Simulation summary

According to r²SCAN, Zr2CoCuSn2 in P3m1 has a total spin moment of 0.00 μB per formula unit.
At the r2SCAN+rVV10 level, YPuBr₆ in C2 shows a total spin moment of 0.00 μB per formula unit.
According to PBE, Ti₅TaC₄ in P3m1 (remark: another spin order may be lower) has a total spin moment of 0.66 μB per formula unit.
According to r²SCAN, Fe₃Ni in Fm-3m has a total spin moment of 9.39 μB per formula unit.